HSE06 + spin-orbit coupling gives electrons in Sr2Sn in Pnma a (PF/τ)_max (300 K) of 8.3 ×10¹⁰ W/(m K² s), a (PF/τ)_max (600 K) of 25 ×10¹⁰ W/(m K² s) and a (PF/τ)_max (900 K) of 44 ×10¹⁰ W/(m K² s).
r2SCAN + spin-orbit coupling predicts that electron transport in NaP15 in P-1 has a (PF/τ)_max (300 K) of 7.9 ×10¹⁰ W/(m K² s), a (PF/τ)_max (600 K) of 17 ×10¹⁰ W/(m K² s) and a (PF/τ)_max (900 K) of 25 ×10¹⁰ W/(m K² s).
r2SCAN + spin-orbit coupling gives electron transport in LaMgSn2 in I-42m (remark: The undoped crystal's own electrons and holes change the coefficient by 10 μV/K or more up to 10²¹ per cm³ at 300 K, up to 10²¹ at 600 K and up to 10²¹ at 900 K, and the second set's often at heavier doping and lower temperature too. Those values, of which some even have their sign reversed, hang on the overlap, and on giving electrons and holes the same relaxation time. r2SCAN can close a real gap. HSE06 gives these bands no gap) a (PF/τ)_max (300 K) of 0.14 ×10¹⁰ W/(m K² s) and a (PF/τ)_max (600 K) of 0.017 ×10¹⁰ W/(m K² s).
HSE06 + spin-orbit coupling gives electron transport in KPd2O3 in R-3m a (PF/τ)_max (300 K) of 21 ×10¹⁰ W/(m K² s), a (PF/τ)_max (600 K) of 27 ×10¹⁰ W/(m K² s) and a (PF/τ)_max (900 K) of 28 ×10¹⁰ W/(m K² s).
r2SCAN + spin-orbit coupling predicts that electron transport in scheelite-type SrZnF4 has a (PF/τ)_max (300 K) of 3.1 ×10¹⁰ W/(m K² s), a (PF/τ)_max (600 K) of 8.7 ×10¹⁰ W/(m K² s) and a (PF/τ)_max (900 K) of 16 ×10¹⁰ W/(m K² s).
HSE06 + spin-orbit coupling predicts that electron transport in AgMgGaSe3 in Cm has a (PF/τ)_max (300 K) of 1.6 ×10¹⁰ W/(m K² s), a (PF/τ)_max (600 K) of 5.5 ×10¹⁰ W/(m K² s) and a (PF/τ)_max (900 K) of 16 ×10¹⁰ W/(m K² s).
r2SCAN + spin-orbit coupling predicts that mobile holes (h⁺) in SrAl2GeO6 in C2/c has a (PF/τ)_max (300 K) of 5.5 ×10¹⁰ W/(m K² s), a (PF/τ)_max (600 K) of 12 ×10¹⁰ W/(m K² s) and a (PF/τ)_max (900 K) of 15 ×10¹⁰ W/(m K² s).
HSE06 + spin-orbit coupling gives electron transport in strontium dialuminate (SrAl4O7) in C2/c a (PF/τ)_max (300 K) of 2.7 ×10¹⁰ W/(m K² s), a (PF/τ)_max (600 K) of 7.6 ×10¹⁰ W/(m K² s) and a (PF/τ)_max (900 K) of 14 ×10¹⁰ W/(m K² s).
r2SCAN + spin-orbit coupling predicts that holes in epsilon-VO(PO4) in Cc has a (PF/τ)_max (300 K) of 18 ×10¹⁰ W/(m K² s), a (PF/τ)_max (600 K) of 25 ×10¹⁰ W/(m K² s) and a (PF/τ)_max (900 K) of 26 ×10¹⁰ W/(m K² s).
HSE06 + spin-orbit coupling predicts that mobile holes (h⁺) in ordered Ba1.5Sr0.5Si in Pmc21 has a maximum PF/τ at room temperature with a Seebeck coefficient of at least 100 μV/K in magnitude of 4.7 ×10¹⁰ W/(m K² s).
r2SCAN + spin-orbit coupling predicts that mobile holes (h⁺) in Ba5Cd2Sb4O2 in C2/m (remark: The undoped crystal's own electrons and holes change the coefficient by 10 μV/K or more up to 10¹⁸ per cm³ at 300 K, up to 10²⁰ at 600 K and up to 10²⁰ at 900 K, and the second set's often at heavier doping and lower temperature too. Those values, of which some even have their sign reversed, hang on the gap, and on giving electrons and holes the same relaxation time. r2SCAN usually makes a gap too narrow. HSE06 gives these bands a gap of 0.37 eV) has a (PF/τ)_max (300 K) of 4.7 ×10¹⁰ W/(m K² s), a (PF/τ)_max (600 K) of 8.8 ×10¹⁰ W/(m K² s) and a (PF/τ)_max (900 K) of 12 ×10¹⁰ W/(m K² s).
HSE06 + spin-orbit coupling predicts that electron transport in YCu2ScTe4 in P2/m has a maximum PF/τ at room temperature with a Seebeck coefficient of at least 100 μV/K in magnitude of 2.5 ×10¹⁰ W/(m K² s).